DFT results

| compound | symmetry | system | theory | remark | result |
|---|---|---|---|---|---|
| SrCrO4 (strontium chromium oxide) | I41/a | strontium vacancy defect (VSr) | r2SCAN with HSE06 band edges | - | (0/2−) thermodynamic transition level above the valence band edge 1.36 eV; (0/2−) thermodynamic transition level below the conduction band edge 2.49 eV |
| β-Si3N4 | P63/m | Al on Si's site next to Ge on Si's site | HSE06 hybrid DFT | Al_Si–Ge_Si(-3) has rearranged away from the named sites; some electrons of Al_Si–Ge_Si(-3) may be the host's own | (−/3−) thermodynamic transition level above the valence band edge 5.06 eV; (−/3−) thermodynamic transition level below the conduction band edge 0.72 eV |
| Ca2AuSb (calcium gold antimonide) | Fm-3m | substitutional selenium impurity at the antimony site (SeSb) | DD-RSH-CAM | - | (+/0) thermodynamic transition level above the valence band edge 0.18 eV; (+/0) thermodynamic transition level below the conduction band edge 0.00 eV |
| HfSiO4 | I41/amd | hydrogen–silicon complex (H_i–Si_Hf) | HSE06 hybrid DFT | - | (2+/+) thermodynamic transition level above the valence band edge 0.33 eV; (2+/+) thermodynamic transition level below the conduction band edge 6.91 eV; (+/−) thermodynamic transition level above the valence band edge 3.97 eV; (+/−) thermodynamic transition level below the conduction band edge 3.28 eV |
| SrY2O4 (strontium yttrium oxide) | Fd-3m | substitutional zirconium impurity at the yttrium site (ZrY) | r2SCAN with HSE06 band edges | further charges may be stable | (+/0) thermodynamic transition level above the valence band edge 4.73 eV; (+/0) thermodynamic transition level below the conduction band edge 0.54 eV |
| ZnIn2Se2S2 | P1 | indium vacancy defect (VIn), Wyckoff position 1a (0.5, 0.49, 0.0) | r2SCAN+rVV10 with HSE06 band edges | - | (2−/3−) thermodynamic transition level above the valence band edge 2.01 eV; (2−/3−) thermodynamic transition level below the conduction band edge 0.17 eV |
| CuPdSbS3 | P212121 | Pd on Cu's site | r2SCAN with HSE06 band edges | - | (0/−) thermodynamic transition level above the valence band edge 0.78 eV; (0/−) thermodynamic transition level below the conduction band edge 0.57 eV |
| arsenopyrite-type RhP2 | P21/c | phosphorus vacancy defect (VP), crystallographic site 4e, x/a = 0.34, y/b = 0.62, z/c = 0.13 | r2SCAN with HSE06 band edges | further charges may be stable | (+/0) thermodynamic transition level above the valence band edge 0.44 eV; (+/0) thermodynamic transition level below the conduction band edge 0.38 eV; (0/−) thermodynamic transition level above the valence band edge 0.60 eV; (0/−) thermodynamic transition level below the conduction band edge 0.22 eV |
| Pb2(BO3)Br | P321 | Pm on Pb's site | r2SCAN with HSE06 band edges | 4f levels left out | (+/0) thermodynamic transition level above the valence band edge 3.59 eV; (+/0) thermodynamic transition level below the conduction band edge 0.69 eV |
| PX-phase PbTiO3 | - | oxygen vacancy defect (VO), 8h position, fractional coordinates 0.26, 0.55, 0 | HSE06 hybrid DFT | - | (2+/+) thermodynamic transition level above the valence band edge 2.77 eV; (2+/+) thermodynamic transition level below the conduction band edge 0.75 eV; (+/0) thermodynamic transition level above the valence band edge 2.97 eV; (+/0) thermodynamic transition level below the conduction band edge 0.55 eV; (0/−) thermodynamic transition level above the valence band edge 3.08 eV; (0/−) thermodynamic transition level below the conduction band edge 0.44 eV |
| CaV2O6 (calcium vanadium oxide) | C2/m | substitutional molybdenum impurity at the vanadium site (Mo_V) | DD-RSH-CAM | - | (+/0) thermodynamic transition level above the valence band edge 4.42 eV; (+/0) thermodynamic transition level below the conduction band edge 1.99 eV |
| ordered Mg0.25Cd0.75O | Pmmm | substitutional aluminum impurity at the magnesium site (AlMg) | HSE06 hybrid DFT | further charges may be stable | (+/0) thermodynamic transition level above the valence band edge 1.29 eV; (+/0) thermodynamic transition level below the conduction band edge 0.00 eV |
| BiPS4 | Ibca | O on S's site, site 16f at 0.24 0.17 0.09 | r2SCAN+rVV10 with HSE06 band edges | - | (2+/0) thermodynamic transition level above the valence band edge 0.88 eV; (2+/0) thermodynamic transition level below the conduction band edge 1.41 eV |
| ordered Sr0.75Ca0.25HfO3 | Pm | substitutional nitrogen impurity at the oxygen site (NO), 2c position, (x, y, z) = (0.71, 0.29, 0.69) | r2SCAN with HSE06 band edges | further charges may be stable | (0/−) thermodynamic transition level above the valence band edge 2.32 eV; (0/−) thermodynamic transition level below the conduction band edge 3.59 eV |
| Sr2ZnMoO6 (strontium zinc molybdenum oxide) | I4/m | substitutional lithium impurity at the strontium site (LiSr) | DD-RSH-CAM | - | (+/−) thermodynamic transition level above the valence band edge 2.03 eV; (+/−) thermodynamic transition level below the conduction band edge 2.67 eV |
| amorphous Si4O5N2 | - | Al on Si's site, mean over sites | HSE06 hybrid DFT | this method failed its lab check in oxides; a learned potential made the glass; HSE06 spreads holes too much in silica | (0/−) thermodynamic transition level above the valence band edge 0.92 eV; (0/−) thermodynamic transition level below the conduction band edge 4.53 eV |
| La2Ti2SiO9 | C2/m | silicon vacancy defect (VSi) | r2SCAN with HSE06 band edges | - | (+/0) thermodynamic transition level above the valence band edge 1.63 eV; (+/0) thermodynamic transition level below the conduction band edge 2.62 eV; (0/−) thermodynamic transition level above the valence band edge 1.95 eV; (0/−) thermodynamic transition level below the conduction band edge 2.31 eV |
| InGa2As3 (indium gallium arsenide) | Cc | substitutional tin impurity at the indium site (SnIn) | r2SCAN+rVV10 with HSE06 band edges | - | (+/0) thermodynamic transition level above the valence band edge 1.00 eV; (+/0) thermodynamic transition level below the conduction band edge 0.00 eV |
| Zn3BeTe4 (zinc beryllium telluride) | P-43m | substitutional chromium impurity at the zinc site (CrZn) | r2SCAN+rVV10 with HSE06 band edges | - | (+/0) thermodynamic transition level above the valence band edge 0.19 eV; (+/0) thermodynamic transition level below the conduction band edge 2.59 eV; (0/−) thermodynamic transition level above the valence band edge 1.35 eV; (0/−) thermodynamic transition level below the conduction band edge 1.43 eV |
| Sc2Te3 | Fddd | interstitial Li | r2SCAN+rVV10 with HSE06 band edges | - | (+/0) thermodynamic transition level above the valence band edge 0.59 eV; (+/0) thermodynamic transition level below the conduction band edge 0.01 eV |
| Ti3O3N2 | Cmcm | oxygen antisite on the nitrogen site (ON) | r2SCAN with HSE06 band edges | further charges may be stable | (+/0) thermodynamic transition level above the valence band edge 2.72 eV; (+/0) thermodynamic transition level below the conduction band edge 0.01 eV |
| BaCu2GeS4 | P3121 | germanium antisite on the copper site (GeCu) | r2SCAN with HSE06 band edges | - | (+/0) thermodynamic transition level above the valence band edge 1.52 eV; (+/0) thermodynamic transition level below the conduction band edge 0.87 eV; (0/−) thermodynamic transition level above the valence band edge 2.16 eV; (0/−) thermodynamic transition level below the conduction band edge 0.22 eV |
| InTe (indium telluride) | R-3m | indium vacancy defect (VIn) | r2SCAN+rVV10 with HSE06 band edges | further charges may be stable | (0/−) thermodynamic transition level above the valence band edge 0.03 eV; (0/−) thermodynamic transition level below the conduction band edge 0.93 eV |
| ZnGaAsS | R3m | hydrogen interstitial (H_i) | HSE06 hybrid DFT | - | (+/−) thermodynamic transition level above the valence band edge 1.23 eV; (+/−) thermodynamic transition level below the conduction band edge 0.69 eV |
| melt-quenched amorphous O66.67Sn33.33 | - | fluorine interstitial (F_i), arithmetic mean over sites | r2SCAN meta-GGA | the same calculation in HSE06 failed its lab check; a learned potential made the glass | (0/−) thermodynamic transition level above the valence band edge 0.37 eV |
| melt-quenched amorphous O66.67Ge33.33 | - | potassium interstitial (K_i), arithmetic mean over sites | HSE06 hybrid DFT | this method failed its lab check; a learned potential made the glass; only 3 of 6 sites gave a value; the carrier often lies away from the defect | (+/0) thermodynamic transition level above the valence band edge 5.15 eV; (+/0) thermodynamic transition level below the conduction band edge 0.06 eV |
| alpha-quartz SiO2 | - | potassium–carbon complex (K_i–C_O) | r2SCAN meta-GGA | - | (+/0) thermodynamic transition level above the valence band edge 2.60 eV; (0/−) thermodynamic transition level above the valence band edge 3.39 eV |
| Cd3TeS2 | Fdd2 | substitutional fluorine impurity at the tellurium site (FTe) | r2SCAN+rVV10 with HSE06 band edges | - | (+/−) thermodynamic transition level above the valence band edge 1.51 eV; (+/−) thermodynamic transition level below the conduction band edge 0.16 eV |
| Ba3In2O6 (barium indium oxide) | I4/mmm | indium vacancy defect (VIn) | r2SCAN with HSE06 band edges | - | (+/0) thermodynamic transition level above the valence band edge 0.80 eV; (+/0) thermodynamic transition level below the conduction band edge 1.30 eV; (2−/3−) thermodynamic transition level above the valence band edge 1.37 eV; (2−/3−) thermodynamic transition level below the conduction band edge 0.73 eV |
| amorphous La2O3 | - | Ba on La's site, mean over sites | HSE06 hybrid DFT | this method failed its lab check; a learned potential made the glass | (0/−) thermodynamic transition level above the valence band edge 0.74 eV; (0/−) thermodynamic transition level below the conduction band edge 4.02 eV |
| BaCu3InS4 (barium copper indium sulfide) | Ama2 | indium vacancy defect (VIn) | HSE06 hybrid DFT | - | (−/2−) thermodynamic transition level above the valence band edge 0.53 eV; (−/2−) thermodynamic transition level below the conduction band edge 1.50 eV; (2−/3−) thermodynamic transition level above the valence band edge 1.35 eV; (2−/3−) thermodynamic transition level below the conduction band edge 0.67 eV |
| ordered Cd0.8Zn0.2Te | R3m | tellurium antisite on the zinc site (TeZn) | HSE06 hybrid DFT | - | (−/2−) thermodynamic transition level above the valence band edge 1.45 eV; (−/2−) thermodynamic transition level below the conduction band edge 0.12 eV |